DFT results

According to r2SCAN, HfNbB4 in Immm has a states at the Fermi level of 0.23 per eV per atom. At the r2SCAN level, Ca₃CuGa₃Si₂ in P6̄2m, hexagonal shows a states at the Fermi level of 0.18 per eV per atom. At the r2SCAN level, Sr₂AgZn₂ in C2/m, monoclinic shows a states at the Fermi level of 0.63 per eV per atom. According to r2SCAN+rVV10, Sb2Se in C2/m has a states at the Fermi level of 0.31 per eV per atom. According to r2SCAN, CaRuN₃ in P2/m, monoclinic has a states at the Fermi level of 0.39 per eV per atom. According to r2SCAN, CaNiNb₂N₄ in Cmcm, orthorhombic has a states at the Fermi level of 0.31 per eV per atom. According to r2SCAN, La₈Rh₂C in C2/m, monoclinic has a states at the Fermi level of 0.90 per eV per atom. According to r2SCAN, Ta₂Ni₉Cu in P4/mmm, tetragonal has a states at the Fermi level of 0.44 per eV per atom. At the r2SCAN level, Ta₄NiIr in I422, tetragonal shows a states at the Fermi level of 0.88 per eV per atom. According to r2SCAN, LaOs₄B₄ in P4₂/n, tetragonal has a states at the Fermi level of 0.68 per eV per atom. According to r2SCAN, La₂AuAl₇ in P4̄m2, tetragonal has a states at the Fermi level of 0.24 per eV per atom. According to r2SCAN, Rh₅Ir₂Zn in I4/mmm, tetragonal has a states at the Fermi level of 1.07 per eV per atom. According to r2SCAN, Heusler Co2HfSn in Fm-3m has a states at the Fermi level of 0.18 per eV per atom. At the r2SCAN level, FeCuAl₂ in P4/mmm, tetragonal shows a states at the Fermi level of 0.27 per eV per atom. At the r2SCAN level, LaMg₂Zn₂Ga₂ in R3̄m, rhombohedral shows a states at the Fermi level of 0.22 per eV per atom. According to r2SCAN+rVV10, Ta4MoSe10 in Cm has a states at the Fermi level of 0.20 per eV per atom. At the r2SCAN+rVV10 level, CaY₆Se₈ in Fm3̄m, cubic shows a states at the Fermi level of 0.24 per eV per atom. At the r2SCAN level, DyMo₆S₈ Chevrel phase shows a states at the Fermi level of 0.37 per eV per atom. At the r2SCAN level, Ti₃TaIr₂ in P4/mmm, tetragonal shows a states at the Fermi level of 0.66 per eV per atom. According to r2SCAN, La4Pd3Ga in Pmm2 has a states at the Fermi level of 0.73 per eV per atom. According to r2SCAN, Y₃Cu₇Zn₂ in R3̄m, rhombohedral has a states at the Fermi level of 0.54 per eV per atom. According to r2SCAN+U+rVV10, MnICl₃ in P2₁/c, monoclinic has a states at the Fermi level of 0.28 per eV per atom. According to r2SCAN, NdCuGe₂ in Cmcm, orthorhombic has a states at the Fermi level of 0.21 per eV per atom. According to r2SCAN, Ti₅Ta₂Pd in Fmm2, orthorhombic has a states at the Fermi level of 1.09 per eV per atom. According to r2SCAN, NiCu₃ in Cmmm, orthorhombic has a states at the Fermi level of 0.47 per eV per atom. At the r2SCAN level, Mg₆CuSi in Amm2, orthorhombic shows a states at the Fermi level of 0.35 per eV per atom. According to r2SCAN, VFe₆Sn in P4/mmm, tetragonal has a states at the Fermi level of 0.70 per eV per atom. At the r2SCAN level, HfNbMoIr in F4̄3m, cubic shows a states at the Fermi level of 0.26 per eV per atom. According to r2SCAN, RbMg(CO₃)₂ in C2/c, monoclinic has a states at the Fermi level of 0.13 per eV per atom. According to r2SCAN, YVFe₂ in P4/mmm, tetragonal has a states at the Fermi level of 1.29 per eV per atom. At the r2SCAN level, Y3Pd7Ag2 in R-3m shows a states at the Fermi level of 0.39 per eV per atom. According to r2SCAN, Ba₄PdZn in C2/c, monoclinic has a states at the Fermi level of 0.74 per eV per atom.